| compound | symmetry | method | result |
|---|---|---|---|
| RbBiO2 | C2/c | HSE06 | volume of the unit cell (16 atoms) 353.1 Å³ |
| Ba$_2$ScGaO$_5$ | Imma, No. 74 | r²SCAN | unit-cell volume (36 atoms) 549.7 Å³ |
| Ag$_3$O | P$\bar{3}$1m, No. 162 | HSEsol | volume of the unit cell (Z = 2) 118.6 Å³ |
| RuGe2 | I4/mcm | vdW-DF-cx | unit cell volume (12 atoms) 187.5 Å³ |
| doubly ordered perovskite NaLaMgWO$_6$ | P2$_1$, No. 4 | r²SCAN | cell volume 240.2 Å³; number of atoms in the cell 20 |
| GdPd | Cmcm, No. 63 | PET-OMat-S (machine-learned potential) | unit-cell volume 187.5 Å³; number of atoms in the cell 8 |
| Lu$_{17}$Al$_6$WO$_{36}$ | P1, No. 1 | r²SCAN | cell volume (Z = 1) 736.8 Å³ |
| Nb$_6$PtGa | I4/mmm, No. 139 | r²SCAN | cell volume 276.2 Å³; number of atoms in the cell 16 |
| MgZnCdSe$_3$ | P2$_1$, No. 4 | PBEsol | unit cell volume 305.2 Å³; number of formula units Z 2 |
| Cu3AsS4 | I-42m | PET-MAD-S 1.6 (machine-learned potential) | cell volume 290.6 Å³; number of formula units Z 2 |
| Cu$_2$ZnGaTe$_4$ | Aem2, No. 39 | r²SCAN | volume of the conventional unit cell 863.9 Å³; number of formula units Z 4 |
| GdCoGa | Pnma, No. 62 | r²SCAN | cell volume V (Z = 4) 220.9 Å³; volume per atom 18.41 Å³ |
| Ga$_2$PSb | Pmn2$_1$, No. 31 | r²SCAN | unit cell volume 193.7 Å³; number of formula units Z 2 |
| InGaB$_2$N$_4$ | R3m, No. 160 | r²SCAN | unit cell volume (hexagonal axes) 227.7 Å³; number of formula units Z 3; volume per atom 9.486 Å³ |
| Ba$_2$N | R$\bar{3}$m, No. 166 | rSCAN | volume of the conventional unit cell (hexagonal axes) 319.4 Å³; number of atoms in the cell 9; volume per atom 35.49 Å³ |
| ScAuGe | P63mc | r²SCAN | conventional cell volume 111.9 Å³; number of formula units Z 2 |
| KNdO$_2$ | R$\bar{3}$m, No. 166 | r2SCANh | volume of the conventional unit cell (hexagonal axes, 12 atoms) 212.2 Å³ |
| olivine-type Mg$_2$SnS$_4$ | - | r²SCAN | conventional cell volume 612.4 Å³; number of atoms in the cell 28; volume per atom 21.87 Å³ |
| Pb$_3$Hf$_2$SnO$_9$ | Pm, No. 6 | r²SCAN | volume of the conventional unit cell (15 atoms) 211.0 Å³; volume per atom 14.07 Å³ |
| TaP | I4$_1$md, No. 109 | PBEsol | volume of the unit cell (Z = 4) 123.7 Å³ |
| CuCr$_2$F$_8$ | P2$_1$/c, No. 14 | r2SCAN+U | cell volume V 278.7 Å³; number of formula units Z 2 |
| Ti$_4$Ni$_4$Ge$_2$PtSi | Pm, No. 6 | PBE | unit cell volume (12 atoms) 169.4 Å³ |
| CaB$_2$O$_4$ | Cccm, No. 66 | SevenNet-l3i5 (machine-learned potential) | volume of the unit cell 278.3 Å³; number of atoms in the cell 28; volume per atom 9.941 Å³ |
| AuIn | P3m1, No. 156 | PBE | cell volume (Z = 6) 278.1 Å³; volume per atom 23.18 Å³ |